At the r2SCAN+rVV10 shifted to the HSE06 gap level, ZnNaAsS₃ (P2₁/m, monoclinic) shows a refractive index at 589 nm (nearly perpendicular to the bc plane) of 2.56, a refractive index at 589 nm (at 4° from c) of 3.20 and a refractive index at 589 nm (along b) of 3.31.

At the r2SCAN+U+rVV10 shifted to the HSE06 gap level, CrHgBr₃ (R3̄, rhombohedral) shows a refractive index at 589 nm (across c) of 2.37 and a refractive index at 589 nm (along c) of 2.28.

According to r2SCAN+rVV10 shifted to the HSE06 gap, Ca₂GeSe₄ (Ama2, orthorhombic) has a refractive index at 589 nm (along a) of 2.62, a refractive index at 589 nm (along b) of 2.60 and a refractive index at 589 nm (along c) of 2.69.

At the r2SCAN+rVV10 shifted to the HSE06 gap level, C₁₆H₁₉NO₂S (P1̄, triclinic) shows a refractive index at 589 nm (at 35° from c) of 1.61, a refractive index at 589 nm (at 38° from b) of 1.85 and a refractive index at 589 nm (perpendicular to the bc plane) of 1.91.

According to r2SCAN+rVV10 shifted to the HSE06 gap, SrSnSe3 (Pnma) has a refractive index at 589 nm (along a) of 3.58, a refractive index at 589 nm (along b) of 3.89 and a refractive index at 589 nm (along c) of 3.42.

According to r2SCAN+rVV10 shifted to the HSE06 gap, AgCSO₃F₃ (R3̄, rhombohedral) has a refractive index at 589 nm (across c) of 1.61 and a refractive index at 589 nm (along c) of 1.57.

At the r2SCAN shifted to the HSE06 gap level, Mg₃PbLi₂O₆ (C2/m, monoclinic) shows a refractive index at 589 nm (along b) of 1.92, a refractive index at 589 nm (nearly perpendicular to the bc plane) of 1.93 and a refractive index at 589 nm (at 7° from c) of 1.98.

At the r2SCAN shifted to the HSE06 gap level, La3Si2O8Cl (C2/c) shows a refractive index at 589 nm (at 46° from c) of 1.82, a refractive index at 589 nm (along b) of 1.83 and a refractive index at 589 nm (at 38° from a) of 1.85.

According to r2SCAN shifted to the HSE06 gap, BeZnO₂ (I4̄2d, tetragonal) has a refractive index at 589 nm (across c) of 1.85 and a refractive index at 589 nm (along c) of 1.83.

At the r2SCAN+rVV10 shifted to the HSE06 gap level, hexagonal BiK₃ (P6₃cm, hexagonal) shows a refractive index at 589 nm (across c) of 3.09 and a refractive index at 589 nm (along c) of 2.87.

According to r2SCAN+rVV10 shifted to the HSE06 gap, Al₃AgAs₂Te₂ (P4̄m2, tetragonal) has a refractive index at 589 nm (across c) of 3.10 and a refractive index at 589 nm (along c) of 3.15.

According to r2SCAN+rVV10 shifted to the HSE06 gap, YPm₂Cs₃S₆ (C2/m, monoclinic) has a refractive index at 589 nm (perpendicular to the ab plane) of 2.22, a refractive index at 589 nm (along b) of 2.31 and a refractive index at 589 nm (along a) of 2.31.

According to r2SCAN shifted to the HSE06 gap, CsPuO₅C (P6₃/mmc, hexagonal) has a refractive index at 589 nm (across c) of 1.64 and a refractive index at 589 nm (along c) of 1.80.

At the r2SCAN shifted to the HSE06 gap level, Cu₂BiLiF₈ (I422, tetragonal) shows a refractive index at 589 nm (across c) of 1.61 and a refractive index at 589 nm (along c) of 1.65.

According to r2SCAN shifted to the HSE06 gap, Na4U3HfN8 (R-3m) has a refractive index at 589 nm (across c) of 2.84 and a refractive index at 589 nm (along c) of 2.21.

According to r2SCAN+rVV10 shifted to the HSE06 gap, ZnSb₂Te (R3m, rhombohedral) has a refractive index at 589 nm (across c) of 4.38 and a refractive index at 589 nm (along c) of 4.66.

At the r2SCAN+rVV10 shifted to the HSE06 gap level, ordered AuBr₀.₂₅Cl₀.₇₅ (Cmm2, orthorhombic) shows a refractive index at 589 nm (along a) of 2.52, a refractive index at 589 nm (along b) of 2.53 and a refractive index at 589 nm (along c) of 2.32.

At the r2SCAN+U shifted to the HSE06 gap level, CrZnLiF₆ (P3̄1c, trigonal) shows a refractive index at 589 nm (across c) of 1.55 and a refractive index at 589 nm (along c) of 1.54.

At the r2SCAN shifted to the HSE06 gap level, Al₂Ca₃O₆ (I4/mmm, tetragonal) shows a refractive index at 589 nm (across c) of 1.80 and a refractive index at 589 nm (along c) of 1.83. Measurements on Al2Ca3O6 (cubic, Pa-3) find a refractive index of 1.71 (at 589 nm, light microscopy). Measurements on Al2Ca3O6 (phase not stated) find a refractive index of 1.71 (at 589 nm, cubic).

At the r2SCAN+rVV10 shifted to the HSE06 gap level, C6H12CuN6O10 (P-1) shows a refractive index at 589 nm (at 45° from b) of 1.52, a refractive index at 589 nm (at 32° from a) of 1.61 and a refractive index at 589 nm (at 43° from c) of 1.78.

At the r2SCAN shifted to the HSE06 gap level, SrCaMnS3 (Cmcm) shows a refractive index at 589 nm (along a) of 2.32, a refractive index at 589 nm (along b) of 2.24 and a refractive index at 589 nm (along c) of 2.28.

According to r2SCAN+rVV10 shifted to the HSE06 gap, As₂OS₂ (P1, triclinic) has a refractive index at 589 nm (at 28° from a) of 2.70, a refractive index at 589 nm (at 48° from c) of 2.78 and a refractive index at 589 nm (at 16° from b) of 3.36.

According to r2SCAN shifted to the HSE06 gap, Zn3MnS4 (P3m1) has a refractive index at 589 nm (across c) of 2.39 and a refractive index at 589 nm (along c) of 2.38.

At the r2SCAN shifted to the HSE06 gap level, SnCdCuO₄ (Imma, orthorhombic) shows a refractive index at 589 nm (along a) of 2.14, a refractive index at 589 nm (along b) of 2.13 and a refractive index at 589 nm (along c) of 2.04.